First-principles data

r²SCAN run on PrNi2Sn2 (I4/mmm) finished: interband ε_2 at 0.5 eV = 42, interband ε_2 at 0.75 eV = 19, interband ε_2 at 1 eV = 13, interband ε_2 at 1.25 eV = 12, interband ε_2 at 1.5 eV = 9.4, interband ε_2 at 2 eV = 8.9
r²SCAN run on HfNbPd (P4/nmm) finished: interband ε_2 at 0.5 eV = 76, interband ε_2 at 0.75 eV = 51, interband ε_2 at 1 eV = 38, interband ε_2 at 1.25 eV = 31, interband ε_2 at 1.5 eV = 25, interband ε_2 at 2 eV = 20
r²SCAN run on TaAgAu2 (R3m) finished: interband ε_2 at 3 eV = 7.7, interband ε_2 at 5 eV = 7.7
r²SCAN run on Rb2Mg5Pb3 (I4/mmm, No. 139) finished: interband ε_2 at 0.5 eV = 7.7, interband ε_2 at 0.75 eV = 7.9, interband ε_2 at 1 eV = 9.2, interband ε_2 at 1.25 eV = 11, interband ε_2 at 1.5 eV = 17, interband ε_2 at 2 eV = 24
r²SCAN run on Ag3Au4In2 (C2/m, No. 12) finished: interband ε_2 at 3 eV = 5.8, interband ε_2 at 5 eV = 3.9
r²SCAN run on HfPd6Au2 (C2/m, No. 12) finished: interband ε_2 at 0.5 eV = 72, interband ε_2 at 0.75 eV = 62, interband ε_2 at 1 eV = 42, interband ε_2 at 1.25 eV = 35, interband ε_2 at 1.5 eV = 32, interband ε_2 at 2 eV = 21
r²SCAN run on Zr5Cd3 (P4/mmm, No. 123) finished: interband ε_2 at 3 eV = 15, interband ε_2 at 5 eV = 6.5
r²SCAN run on CaPd4Ga2 (P42/mnm, No. 136) finished: interband ε_2 at 0.5 eV = 57, interband ε_2 at 0.75 eV = 40, interband ε_2 at 1 eV = 35, interband ε_2 at 1.25 eV = 25, interband ε_2 at 1.5 eV = 24, interband ε_2 at 2 eV = 16
r²SCAN run on Ca5AgZn4 (P4/mmm, No. 123) finished: interband ε_2 at 0.5 eV = 43, interband ε_2 at 0.75 eV = 17, interband ε_2 at 1 eV = 7.9, interband ε_2 at 1.25 eV = 5.8, interband ε_2 at 1.5 eV = 4.5, interband ε_2 at 2 eV = 5.8
r²SCAN run on CaY2MgO (P4/mmm, No. 123) finished: interband ε_2 at 0.5 eV = 33, interband ε_2 at 0.75 eV = 25, interband ε_2 at 1 eV = 23, interband ε_2 at 1.25 eV = 21, interband ε_2 at 1.5 eV = 12, interband ε_2 at 2 eV = 17
r²SCAN run on Sr2MgCu4Ga3 (P-4m2, No. 115) finished: interband ε_2 at 0.5 eV = 94, interband ε_2 at 0.75 eV = 37, interband ε_2 at 1 eV = 31, interband ε_2 at 1.25 eV = 25, interband ε_2 at 1.5 eV = 22, interband ε_2 at 2 eV = 12
r²SCAN run on Zr4CSb2P (P-3m1) finished: interband ε_2 at 3 eV = 14, interband ε_2 at 5 eV = 8.5